Computed values

1. NaMoO3F in P21/m: PET-MAD-S 1.6 (machine-learned potential) unit cell volume 161.0 Å³, number of atoms in the cell 12
2. Au1 P1 Sr2 in Fm-3m: DFT-LDA volume of the unit cell 390.7 Å³, number of formula units Z 4
3. F1 O4 S1 Sb1 in Cc: r2SCAN meta-GGA unit cell volume (28 atoms) 441.6 Å³
4. Ag1 As1 Co1 in P21/m: r2SCAN+rVV10 cell volume V 1139 Å³, number of atoms in the cell 78
5. Ga6 Sc1 Y2 in P6/mmm: DFT (PBEsol) unit cell volume 171.6 Å³, number of atoms in the cell 9, volume per atom 19.07 Å³
6. Fe1 Nb2 in I4/mcm: r2SCAN meta-GGA cell volume 186.3 Å³, number of atoms in the cell 12
7. Ca1 O6 Sc2 Sn1 in R3: r2SCAN meta-GGA cell volume V (hexagonal axes, 30 atoms) 373.0 Å³
8. K2 Mg1 S4 Sn1 in I-42m: DFT (PBEsol) cell volume 388.3 Å³, number of formula units Z 2
9. Cr1 F6 Zr1 in Fm-3m: RPBE unit cell volume 578.4 Å³, number of atoms in the cell 32
10. Cl3 Na1 Sn1 in R3c: r2SCAN meta-GGA unit cell volume (hexagonal axes, Z = 6) 903.1 Å³
11. Al1 Ge2 N1 Zr5 in Cmcm: r2SCAN meta-GGA unit cell volume (Z = 4) 639.7 Å³
12. Y2ZrN3 in P-3m1: r2SCAN+D3(BJ) volume of the conventional unit cell (Z = 1) 80.82 Å³
13. O1 Zn1 in P42/mmc: RPBE+U unit cell volume 49.04 Å³, number of atoms in the cell 4
14. ordered Mg0.25Zn0.75O in P-4m2: DFT (PBEsol) cell volume V 94.77 Å³, number of atoms in the cell 8
15. B1 F4 Ga1 S1 in F-43m: DFT (PBEsol) volume of the unit cell 339.5 Å³, number of formula units Z 4
16. chalcopyrite TlCuSe2: r2SCAN+D3 volume of the conventional unit cell 404.0 Å³, number of formula units Z 4